r2SCAN meta-GGA predicts that Sc<sub>3</sub>MgCu<sub>2</sub> in P4/mmm, tetragonal has a highest phonon energy of 32 meV.

r2SCAN meta-GGA predicts that NiCu7 in Fm-3m has a highest phonon energy of 33 meV.

r2SCAN meta-GGA gives BaPd<sub>3</sub>Ag<sub>2</sub> in P6/mmm, hexagonal a highest phonon energy of 27 meV.

r2SCAN meta-GGA predicts that Zr<sub>4</sub>Al<sub>11</sub>Ge in Pmmm, orthorhombic has a highest phonon energy of 46 meV.